First-principles data

## monoclinic Bi2In3Ba [C2/m, No. 12]
r2SCAN+rVV10 results
field gradient Vzz (Ba): -1.00 ×10²¹ V/m²
field gradient's asymmetry (Ba): 0.25
quadrupole coupling size (Ba): 5.72 MHz
highest NQR line (Ba): 2.89 MHz